Calculated properties

rhombohedral BaPuCl6 [R-3, No. 148] by r2SCAN+rVV10 → shortest Pu–Cl bond length 2.60 Å, shortest Ba–Cl bond length 3.08 Å
hexagonal TaNb2C [P6_3/mmc, No. 194] by PBEsol → density of states within about 0.2 eV of the Fermi energy 0.926 states/eV per atom
C8H3ClN3OS4 [Pna21] by r2SCAN+rVV10 → 2p-projected electron count per C site in the occupied bands 2.4, occupied C 2p band center relative to the Fermi level -6.95 eV, 1s-projected electron count per H site in the occupied bands 0.6, occupied H 1s band center relative to the Fermi level -7.33 eV, 2p-projected electron count per O site in the occupied bands 4.6, occupied O 2p band center relative to the Fermi level -4.62 eV
cubic HfOSe [P2_13, No. 198] by r2SCAN + spin-orbit coupling → energy separation between the VBM and the split-off band 0.46 eV, magnitude of the valence-band spin splitting 0.00 meV, conduction-electron spin splitting 87 meV
orthorhombic Mg2RhIrO8 [Cmmm, No. 65] by r²SCAN → saturation magnetisation μ_0M_s 0.18 T, P(EF) 66 %
cubic Pu4SeS3 [Pm-3m, No. 221] by PBEsol → mixing enthalpy with respect to Fm-3m PuSe and Fm-3m PuS 24.23 meV/atom, Poisson's ratio νH in the Hill approximation 0.264, longitudinal sound velocity vl (polycrystalline) 3.676 km s⁻¹, isotropic aggregate VS 2.081 km s⁻¹, Debye temperature from elastic constants 247.0 K
BaSrS2O8 [R-3], on the lattice of BaSrSe2O8 by PBEsol → theoretical bandgap energy 5.57 eV
hexagonal GaTaSe2 [P-6m2, No. 187] by r²SCAN → small-sphere absorption in water over the 400–700 nm range 15 μm²/μm³, small-sphere absorption in water over the 700–1350 nm range 11 μm²/μm³